First-principles data

- hexagonal Cu₂Pt₃Sr in #191: r2SCAN unit cell volume (Z = 1) 104.4 Å³
- monoclinic GaCaSbO₅ in #15: r2SCAN volume of the unit cell (Z = 4) 408.3 Å³